Q: What does r2SCAN give for Tl [P63/mmc]?
A: The vT is 0.713 km/s and the Debye temperature is 75.4 K.
As measured, it has a transverse speed of sound of 480 m/s and a Debye temperature of 78.5 K (calorimetric, low-temperature limit).